Calculated properties

SOGGA run on FeSe2I (space group C2/m) finished: magnetic moment per atom = 0.00 Bohr magnetons per atom
r²SCAN run on LuCoGa5 (space group P4/mmm) finished: zz component of the Lu electric-field-gradient tensor in its principal axis system = -2.44 ×10²¹ V/m², electric field gradient asymmetry η at the lutetium nucleus = 0.00, unsigned quadrupole coupling constant (QCC) of Lu = 206 MHz, Lu NQR frequency ν_NQR (highest line) = 44.2 MHz, zz component of the Co electric-field-gradient tensor in its principal axis system = -0.20 ×10²¹ V/m², electric field gradient asymmetry η at the cobalt nucleus = 0.00
r2SCAN+rVV10 run on NiIrBi6 (space group C2/m), 193Ir Mössbauer parameters finished: Ir IS vs. Ir metal = -0.51 mm/s
r2SCAN+rVV10 with HSE06 band edges run on Sc2CF2 (space group P-3m1), substitutional P impurity at the C site (remark: further charges may be stable) finished: no. of unpaired e⁻ (charge +1) = 0.00, no. of unpaired e⁻ (charge 0) = 1
HSE06+SOC run on Bi2SiO5 (space group C2/c), hole-type charge carriers finished: Seebeck coefficient α for a doping density of 1e+18/cm³ at room temperature = 747 μV K⁻¹, Seebeck coefficient α for a doping density of 1e+19/cm³ at room temperature = 549 μV K⁻¹, Seebeck coefficient α for a doping density of 1e+20/cm³ at room temperature = 350 μV K⁻¹
PET-OMat-S (machine-learned potential) run on Cr4AgZnTe8 (space group F-43m) finished: formation energy from the elements = -0.26 eV/atom
r²SCAN run on ZnGa2Se2S2 (space group C2), at 300 K finished: lattice contribution to the thermal conductivity = 11 W/(m·K), isotopically pure lattice thermal conductivity = 11 W/(m·K), lattice thermal conductivity at a grain size of 100 nm = 4.8 W/(m·K), lattice contribution to the thermal diffusivity = 6.3 mm²/s, constant-volume volumetric heat capacity ρc_v = 1.68 MJ/(m³ K), anharmonic linewidth/frequency (heat-capacity-weighted, %) = 1.0
r²SCAN run on NaWSbO6 (space group Imma) finished: formation energy relative to the convex hull = 22 meV atom⁻¹, cohesion energy = 5.18 eV/atom, mass per unit volume = 5.23 g/cc, formation energy with SOC = -1.989 eV/atom
r²SCAN run on Li2NpZr2S6 (space group C2/m), 237Np Mössbauer parameters finished: isomer shift (IS) at the Np site relative to NpAl2 = 14 mm/s
r²SCAN run on ordered RuSe0.5S1.5 (space group P2_1), 99Ru Mössbauer parameters finished: average isomer shift relative to Ru metal = -0.49 mm/s
r²SCAN run on Ag9Zn2In (space group P4/mmm) finished: closest Ag–Ag contact distance = 2.84 Å, d_NN(Ag–Zn) = 2.84 Å, d_NN(Ag–In) = 2.90 Å
HSE06 run on Rb2VI2Cl4 (space group I4/mmm) finished: largest sphere-integrated V moment magnitude = 0.98 μ_B